[GGA-PBE] indium aluminum phosphide In2AlP3 (I-4m2, tetragonal): computed lowest direct bandgap = 1.135 eV
[a learned potential, which relaxed it where DFT didn't] ScW4Si3 (C2/m): volume from machine-learning force field relaxation without DFT refinement = 14.92 Å³/atom, formation energy E_f from a purely MLIP-based relaxation = -0.223 eV/atom, ML-predicted energy above hull at the ML-relaxed geometry = 155 meV atom⁻¹
[r²SCAN] calcium aluminum selenide CaAl2Se4 (I422, tetragonal): net magnetization = 0.00 μB per atom
[r²SCAN] Ta2RuOsP2 (Pmc21): net magnetization = 0.00 μB per atom
[r²SCAN] Lu2PaS4 (P2/m): shear modulus = 48 GPa, E = 117 GPa
[PBE0@PBE] Cd3S2Se (I-4m2): computed lowest direct bandgap = 2.476 eV
[DFT-LDA] titanium molybdenum nitride TiMoN2 (P-6m2, hexagonal): atomic volume = 9.5 Å³/atom
[r²SCAN] Ti2Au3Sn3 (Imm2): net magnetization = 0.00 μB per atom